DFT results

amorphous Si87Zr13 oxide by r2SCAN+rVV10 (remark: a learned potential made the glass; the cells have voids; this method failed its lab check; its conductivities tend to be low) => Allen-Feldman thermal conductivity (100 K) 0.442 W/(m K), Allen-Feldman thermal conductivity (150 K) 0.596 W/(m K), Allen-Feldman thermal conductivity (200 K) 0.701 W/(m K), Allen-Feldman thermal conductivity (250 K) 0.777 W/(m K), Allen-Feldman thermal conductivity (400 K) 0.914 W/(m K), Allen-Feldman thermal conductivity (500 K) 0.964 W/(m K)
tetragonal Sc5Sb4S (I4/mmm) by DFT-r2SCAN => highest mode slope 7.2 cm-1/GPa, highest mode Gruneisen parameter 1.74, least Gruneisen parameter of modes from 50 cm-1 0.1, bulk modulus 73 GPa
tetragonal Ag2CuNTe4 (I-4) by HSEsol => density of states within about 0.4 eV of the Fermi level 0.233 states/eV per atom
As2SO6 (P21212) by r2SCAN+rVV10 => gap slope with pressure -37.8 meV/GPa, calculated gap slope with log volume 1.01 eV, calculated least direct gap slope with log volume -0.84 eV, hydrostatic bulk modulus 26.6 GPa
tetragonal HfRh2IrB (P4/mmm) by DFT-r2SCAN => field gradient's asymmetry (B) 0.00
CuAg2Al6 (Immm) by DFT-r2SCAN => mean Bader basin volume (Cu) 28.6 Å³, mean Bader basin volume (Ag) 32.8 Å³, mean Bader basin volume (Al) 10.6 Å³
monoclinic Cs3LaSm2Te6 (C2/m) by r2SCAN+rVV10 => nearest neighbours (Sm–Te) 3.16 Å, nearest neighbours (La–Te) 3.23 Å, nearest neighbours (Cs–Te) 3.76 Å
monoclinic Sc3OsC4 (C2/m) by DFT-r2SCAN => wavelength (dip in reflectance) 540 nm, reflectance (dip in reflectance) 42 %
ZrSnS3 (Pnma), Sn and Zr on each other's sites, charge: 0 by r2SCAN+rVV10 => energy to exchange two nearby atoms 2.17 eV
tetragonal CuPN2 (I-42d) by DFT-HSE06 => calculated smallest direct gap 3.756 eV
tetragonal Sr2Ca2Bi2O (I4/mmm), electron carriers by HSE06+SOC => highest power factor over relaxation time (with a coefficient of at least 100 microvolt per K, 900 K) 12 ×10¹⁰ W/(m K² s)
monoclinic RbCu2(SO4)2(OH)·H2O (Cm) by r2SCAN+U => nearest neighbours (H–O) 0.97 Å, nearest neighbours (S–O) 1.45 Å, nearest neighbours (Cu–O) 1.96 Å, nearest neighbours (Rb–O) 2.85 Å